Simulation summary

hybrid DFT (HSE06) gives a neutral vacancy on the arsenic sublattice (site 3 of 3) in Ga₆AlAs₅Sb₂ (space group No. 119) (28-atom cell, chemical potentials of the pure elements) (remark: doubtful: it includes the strain energy of another functional's geometry) a defect formation energy of 3.37 eV.
PET-MAD-S 1.6 (machine-learned potential) predicts that a neutral vacancy on the tellurium sublattice in Mg₂Cd₂S₃Te (space group No. 65) (32-atom cell, chemical potentials of the pure elements) has a defect formation energy of 1.65 eV.
hybrid DFT (HSE06) predicts that neutral hydrogen in an interstitial position in BaPdN (space group No. 131) (24-atom cell, chemical potentials of the pure elements) (remark: doubtful: it includes the strain energy of another functional's geometry) has a defect formation energy of 0.35 eV.
hybrid DFT (HSE06) gives a neutral vacancy on the cobalt sublattice (site 2 of 5) in Mn₂FeCo₅B₄ (space group No. 8) (36-atom cell, chemical potentials of the pure elements) (remark: doubtful: it includes the strain energy of another functional's geometry) a defect formation energy of 1.66 eV.
rVV10 gives a neutral Ge-on-S antisite (4-fold site) in GeS (space group Amm2) (24-atom cell, Ge-rich) a defect formation energy of 1.57 eV.
DFT (r2SCAN) gives a neutral vacancy on the oxygen sublattice in NbVO₅ (space group No. 62) (4a position, fractional coordinates 0, 0, 0, oxygen-rich environment) a defect formation energy of 3.67 eV.
DFT (PBEsol) predicts that a neutral molybdenum-on-titanium antisite (site 4 of 4) in Ti₅Mo₃ (space group No. 25) (32-atom supercell, Mo-rich conditions) has a defect formation energy of -0.25 eV.
DFT (r2SCAN) predicts that a neutral vacancy on the nitrogen sublattice in Ti₁₆C₅N₃ (space group No. 8) (N-rich growth conditions) has a defect formation energy of 4.74 eV.
DFT (PBEsol) predicts that a neutral vacancy on the niobium sublattice (site 2 of 2) in ZrNb₅N₆ (space group No. 155) (48-atom cell, chemical potentials of the pure elements) has a defect formation energy of 1.96 eV.
r2SCAN+D3(BJ) gives a neutral magnesium-on-aluminum antisite (8-fold site) in SrMgInAl₂ (space group No. 44) (25-atom cell, chemical potentials of the pure elements) a defect formation energy of 0.17 eV.
DFT (r2SCAN) predicts that a neutral Zr vacancy in Zr2ON2 (space group P1) (site 1a at 0.0 0.5 0.49, Zr-rich) has a defect formation energy of 9.42 eV.
SevenNet-0 (machine-learned potential) predicts that a neutral Ir-on-U antisite in U2IrC2 (space group I4/mmm) (25-atom cell, from the pure elements) has a defect formation energy of 1.74 eV.
DFT (r2SCAN) predicts that a neutral zinc-on-hafnium antisite in HfAuZn₄ (space group No. 191) (36-atom cell, chemical potentials of the pure elements) has a defect formation energy of 1.64 eV.
r2SCAN+rVV10 predicts that a neutral vacancy on the gallium sublattice in SrGaAlSe₄ (space group No. 125) (Ga-rich growth conditions) has a defect formation energy of 4.58 eV.
DFT (LDA) gives a neutral S-on-Sn antisite (site 2 of 2) in Hf3Sn2S3Se7 (space group P3m1) (45-atom cell, from the pure elements) (remark: doubtful: it includes the strain energy of another functional's geometry) a defect formation energy of 1.35 eV.
MACE-MPA-0 (machine-learned potential) predicts that a neutral vacancy on the cesium sublattice in Cs₂BaSn₂Te₄ (space group No. 12) (27-atom cell, chemical potentials of the pure elements) has a defect formation energy of 1.93 eV.
hybrid DFT (HSE06) predicts that a neutral rhodium-on-indium antisite in SrRhZnIn (space group No. 160) (32-atom cell, chemical potentials of the pure elements) (remark: doubtful: it includes the strain energy of another functional's geometry) has a defect formation energy of 0.56 eV.
DFT (r2SCAN) gives a neutral vacancy on the zinc sublattice in BiZn₂VO₆ (space group No. 2) (2i, frac. coords. 0.28 0.39 0.67, μ_Zn at the Zn-rich limit) a defect formation energy of 6.11 eV.
DFT (r2SCAN) predicts that a neutral vacancy on the aluminum sublattice in Mg₃Mo₂Al₁₈ (space group No. 227) (48f (0.48, 0.12, 0.12), under aluminum-rich growth conditions) has a defect formation energy of 0.81 eV.
r2SCAN+rVV10 predicts that a neutral vacancy on the chlorine sublattice in LuNb₆Cl₁₈ (space group No. 148) (18f (0.03, 0.25, 0.94), under chlorine-rich growth conditions) has a defect formation energy of 3.21 eV.
hybrid DFT (HSE06) predicts that a neutral Al vacancy (site 6 of 6) in Al3NP2 (space group P3m1) (48-atom cell, from the pure elements) (remark: doubtful: it includes the strain energy of another functional's geometry) has a defect formation energy of 5.71 eV.
r2SCAN-L gives a neutral gallium-on-aluminum antisite (next to 1 N) in Ga₃Al₃NAs₅ (space group No. 6) (24-atom cell, chemical potentials of the pure elements) (remark: doubtful: it includes the strain energy of another functional's geometry) a defect formation energy of 0.72 eV.
hybrid DFT (HSE06) predicts that a neutral C vacancy in Y4C2Te (space group P21/m) (28-atom cell, from the pure elements) (remark: doubtful: it includes the strain energy of another functional's geometry) has a defect formation energy of 0.97 eV.
DFT (r2SCAN) gives a neutral vacancy on the oxygen sublattice in In₂VO₄(AsO₄) (space group No. 59) (O-rich growth conditions) a defect formation energy of 2.26 eV.
DFT (PBEsol) gives a neutral vacancy on the aluminum sublattice in Pt₂CuAl₂ (space group No. 127) (30-atom cell, chemical potentials of the pure elements) a defect formation energy of 2.45 eV.
DFT (r2SCAN) gives a neutral vacancy on the aluminum sublattice in hexagonal tungsten bronze-type aluminum fluoride (8d (0.25, 0.25, 0), Al-rich chemical potentials) a defect formation energy of 18.98 eV.
r2SCAN+SOC predicts that a neutral vacancy on the zinc sublattice (8-fold site) in Hf₅Zn₃ (space group No. 123) (32-atom supercell, Hf-rich conditions) (remark: doubtful: it includes the strain energy of another functional's geometry) has a defect formation energy of 1.16 eV.
DFT (LDA) predicts that neutral oxygen in an interstitial position in Ta₄V₂C₃ (space group No. 156) (36-atom cell, chemical potentials of the pure elements) (remark: doubtful: it includes the strain energy of another functional's geometry) has a defect formation energy of -3.50 eV.
DFT (r2SCAN) predicts that a neutral aluminum-on-niobium antisite (site 3 of 3) in Nb₃CrAl₂C₂ (space group No. 156) (32-atom cell, chemical potentials of the pure elements) has a defect formation energy of 1.55 eV.
hybrid DFT (HSE06) gives a neutral Si vacancy (site 7 of 7) in GeSi7 (space group Pmn21) (32-atom cell, Si-rich) (remark: doubtful: it includes the strain energy of another functional's geometry) a defect formation energy of 3.52 eV.
r2SCAN+U gives a neutral vacancy on the nickel sublattice in cubic nickel oxide (Ni-rich growth conditions) a defect formation energy of 3.74 eV.
DFT (r2SCAN) gives a neutral selenium-on-tellurium antisite (site 1 of 2) in Fr₃TeSe (space group No. 143) (30-atom cell, chemical potentials of the pure elements) a defect formation energy of 0.01 eV.